Simulation summary

Nb₂Y₂C₃ [C2/m, No. 12] by DFT (r2SCAN) => mean Bader charge (Y) 1.73 e, mean Bader charge (Nb) 1.22 e, mean Bader charge (C) -1.96 e
SnBeAsP [I2₁2₁2₁, No. 24], point defect V_As by DD-RSH-CAM => transition level above valence band (+1/0) 0.55 eV, transition level below conduction band (+1/0) 0.86 eV, transition level above valence band (0/-1) 0.92 eV, transition level below conduction band (0/-1) 0.49 eV
C₁₂H₁₁ClO [Cc, No. 9] by hybrid DFT (HSE06) => calculated least direct gap 2.89 eV, calculated band gap with spin-orbit coupling 2.89 eV
IrCrTi₂ [P4/mmm, No. 123] by DFT (r2SCAN) => absorption of a small sphere in water (400 to 700 nm) 8.6 μm²/μm³, absorption of a small sphere in water (700 to 1350 nm) 3.9 μm²/μm³
Nb₂RhO₇ [Pnna, No. 52] by r2SCAN+rVV10 => volume 11 Å³ per atom
NaLiCd2F6 [R3] by DFT (r2SCAN) => calculated band gap 4.4 eV
Al₆NaRb₂F₂₁ [C2, No. 5], point defect Mg_Al, on the 4c site with fractional coordinates (0.19, 0.72, 0.31) by r2SCAN with HSE06 band edges (remark: further charges may be stable; By its imaginary polar vibration the perfect crystal would distort at 0 K, and these numbers are for the undistorted form) => unpaired electrons (charge 0) 1, unpaired electrons (charge -1) 0.00
amorphous 80.2La₂O₃-8.5Ta₂O₅-11.3HfO₂ (mol%) by DFT (r2SCAN) (remark: a learned potential made the glass) => static dielectric constant 25.312